First-principles data

Within DFT (r2SCAN), tetragonal BeO (No. 87) is found to have a conventional cell volume of 127.8 Å³ and a number of atoms in the cell of 16.
monoclinic SnHfS<sub>2</sub>Se<sub>2</sub> (No. 6) was studied in PET-OMat-S+D3(BJ) (machine-learned potential), where its conventional cell volume (6 atoms) equals 142.5 Å³.
Within r2SCAN+rVV10, rhombohedral Sb<sub>2</sub>TeSe<sub>2</sub> (No. 160) is found to have a conventional cell volume (hexagonal axes, Z = 3) of 435.5 Å³.
marcasite-type RuTe<sub>2</sub> was studied in PET-MAD-S 1.6 (machine-learned potential), where its conventional cell volume equals 138.5 Å³ and its number of atoms in the cell equals 6.
Within BLYP, NiAs-type NiSe is found to have a conventional cell volume (4 atoms) of 66.74 Å³.
Within hybrid DFT (HSE06), tetragonal AgBaSF (No. 129) is found to have a conventional cell volume of 169.8 Å³ and a number of formula units Z of 2.
Within DFT (PBE), Ta (Im-3m) is found to have a conventional cell volume of 36.33 Å³ and a number of atoms in the cell of 2.
rhombohedral InGaS<sub>2</sub> (No. 160) was studied in DFT (r2SCAN), where its conventional cell volume (hexagonal axes) equals 247.3 Å³ and its number of formula units Z equals 3.
cubic Cu<sub>3</sub>CaSi<sub>4</sub>O<sub>12</sub> (No. 204) was studied in r2SCAN+rVV10, where its conventional cell volume (Z = 2) equals 331.9 Å³.
tetragonal B<sub>2</sub>NP (No. 122) was studied in SevenNet-l3i5 (machine-learned potential), where its conventional cell volume (Z = 4) equals 136.6 Å³.
Within DFT (PBEsol), tetragonal Ca<sub>4</sub>GeP (No. 123) is found to have a conventional cell volume of 166.3 Å³ and a number of atoms in the cell of 6.
cubic RuAg (No. 221) was studied in AM05, where its conventional cell volume equals 29.94 Å³, its number of atoms in the cell equals 2 and its volume per atom equals 14.97 Å³.
Within DFT-LDA, gamma-Ni is found to have a conventional cell volume of 40.30 Å³ and a number of atoms in the cell of 4.
Within DFT (r2SCAN), monoclinic InTl<sub>2</sub>Sc<sub>3</sub>S<sub>6</sub> (No. 12) is found to have a conventional cell volume (Z = 2) of 554.1 Å³.
Within MACE-MPA-0 (machine-learned potential), triclinic Mg<sub>4</sub>SiGe<sub>3</sub>N<sub>8</sub> (No. 1) is found to have a conventional cell volume of 201.0 Å³ and a number of formula units Z of 1.
Within DFT (r2SCAN), monoclinic ZnBe<sub>2</sub>MgSe<sub>2</sub>S<sub>2</sub> (No. 3) is found to have a conventional cell volume of 152.6 Å³ and a number of formula units Z of 1.
Within DFT (PBE), monoclinic V<sub>3</sub>HfSi<sub>4</sub> (No. 6) is found to have a conventional cell volume (Z = 1) of 115.0 Å³.
tetragonal NiPtFeMn (No. 99) was studied in DFT (PBEsol) (remark: not the ground state), where its conventional cell volume equals 51.04 Å³, its number of formula units Z equals 1 and its volume per atom equals 12.76 Å³.
Within DFT (r2SCAN), orthorhombic Sc<sub>4</sub>TeSe<sub>2</sub> (No. 63) is found to have a conventional cell volume of 622.2 Å³, a number of formula units Z of 4 and a volume per atom of 22.22 Å³.
Within r2SCAN+rVV10, trigonal V<sub>4</sub>Ti<sub>2</sub>O<sub>9</sub> (No. 165) is found to have a conventional cell volume of 302.1 Å³ and a number of formula units Z of 2.
triclinic V<sub>4</sub>O<sub>7</sub> (No. 2) was studied in r2SCAN+U, where its conventional cell volume equals 222.9 Å³ and its number of formula units Z equals 2.
Within DFT (r2SCAN), monoclinic PbCo<sub>2</sub>La<sub>2</sub>Ge<sub>3</sub>Si<sub>2</sub> (No. 5) is found to have a conventional cell volume (Z = 2) of 384.5 Å³.
Within DFT (r2SCAN), monoclinic Cu<sub>2</sub>SiTe<sub>3</sub> (No. 8) is found to have a conventional cell volume of 312.3 Å³ and a number of formula units Z of 2.
cubic CdS (No. 216) was studied in PBE+D3(BJ), where its conventional cell volume (8 atoms) equals 200.7 Å³.